DFT results

CsAsO2 (P63/mmc); MACE-MPA-0 (machine-learned potential); unit cell volume 138.4 Å³; number of atoms in the cell 8
Cu3ZnGa2 (P4/mmm); hybrid DFT (HSE06); volume of the unit cell (Z = 1) 80.75 Å³
β-SiC; MEAM (force field); cell volume V (8 atoms) 82.85 Å³; volume per atom 10.36 Å³
VRuO4 (Cmmm); DFT-PBE; cell volume 122.8 Å³; number of atoms in the cell 12
monoclinic Te4S (C2, #5); r2SCAN+rVV10; unit-cell volume (Z = 6) 956.4 Å³; volume per atom 31.88 Å³
TbCuB5O10 (Ibam); DFT (r2SCAN); unit cell volume 673.9 Å³; number of atoms in the cell 68
double perovskite CdBa2TeO6; r2SCAN+rVV10; unit cell volume 579.6 Å³; number of atoms in the cell 40; volume per atom 14.49 Å³
hexagonal Mo3NbN4 (P-6m2, #187); DFT (r2SCAN); volume of the conventional unit cell (8 atoms) 81.85 Å³
monoclinic Lu2SiGeO7 (Cm, #8); DFT-PBEsol; unit cell volume 287.3 Å³; number of formula units Z 2
orthorhombic Cu4Sc3Ge2Si2 (Immm, #71); DFT (r2SCAN); unit-cell volume (22 atoms) 338.6 Å³
monoclinic CsPbO4C (Cm, #8); r2SCAN+rVV10; cell volume V (Z = 4) 478.0 Å³
orthorhombic CuO (Cccm, #66); DFT-PBEsol; cell volume (24 atoms) 232.1 Å³; volume per atom 9.670 Å³